Computed values

Task: estimate the r²SCAN result for Pd2Au3 (Cmcm).
Answer: electric field gradient Vzz at Pd 0.60 ×10²¹ V/m², η of the EFG at Pd 0.53, Pd quadrupolar coupling magnitude 9.55 MHz and Pd NQR frequency ν_NQR (highest line) 2.73 MHz

Task: estimate the HSE result for GdNb3O6 (P6322).
Answer: calculated Eg 2.13 eV

Task: estimate the HSE result for Mg2Al2S5 (P-3m1, no. 164).
Answer: calculated electronic band gap of a single layer 3.01 eV

Task: estimate the r²SCAN result for SrPt2Al2 (P4/nmm, no. 129).
Answer: electric field gradient Vzz at Sr 1.68 ×10²¹ V/m², η of the EFG at Sr 0.00, Sr quadrupolar coupling magnitude 12.4 MHz and Sr NQR frequency ν_NQR (highest line) 2.07 MHz